Calculated properties

Within TPSS, MgZn2S3 in P3m1 is found to have a unit cell volume (Z = 2) of 250.6 Å³.